Calculated properties

Hf2N (hafnium nitride) (space group P-3m1, #164) by r²SCAN -> distance to the convex hull 0.0 meV atom⁻¹, cohesive energy 7.20 eV per atom, density of states at the Fermi level 0.71 per eV per atom, γ_band 5.01 mJ/(mol K²), ρ_calc 13.25 g cm⁻³, ΔEf with SOC -1.365 eV per atom
TiNb2Pb intermetallic (space group P42/mmc, #131) by PBEsol+DMFT -> linear specific heat coefficient γ 22.652 mJ/(mol K²)
YbFe4Ge2 (ytterbium iron germanide) (space group P42/mnm, #136) by r²SCAN -> distance to the convex hull 75 meV atom⁻¹, cohesive energy 4.27 eV per atom, density of states at the Fermi level 0.70 per eV per atom, γ_band 11.55 mJ/(mol K²), ρ_calc 8.48 g cm⁻³, ΔEf with SOC -0.218 eV per atom
La2Ir3CuSi4 (space group P-4m2) by r²SCAN -> distance to the convex hull 65 meV atom⁻¹, cohesive energy 6.11 eV per atom, density of states at the Fermi level 0.52 per eV per atom, γ_band 12.4 mJ/(mol K²), ρ_calc 9.70 g cm⁻³, ΔEf with SOC -0.929 eV per atom
Zr2RhGe (zirconium rhodium germanide) (space group Pmc21, #26) by r²SCAN -> distance to the convex hull 45 meV atom⁻¹, cohesive energy 6.04 eV per atom, density of states at the Fermi level 0.81 per eV per atom, γ_band 7.68 mJ/(mol K²), ρ_calc 7.92 g cm⁻³
LuRuZn4 (space group F-43m) by PBEsol+DMFT -> linear specific heat coefficient γ 12.594 mJ/(mol K²)
CaAg2V4O12 (space group P4/nbm) by r²SCAN -> vibrational entropy at 50 K 42 J/(mol K), vibrational entropy at 100 K 129 J/(mol K), vibrational entropy at 200 K 294 J/(mol K), vibrational entropy at 298 K 426 J/(mol K), vibrational entropy at 600 K 705 J/(mol K), vibrational entropy at 1000 K 933 J/(mol K)
MoAlSb (molybdenum aluminum antimonide) (space group I4mm, #107) by PBEsol+DMFT -> linear specific heat coefficient γ 0.966 mJ/(mol K²)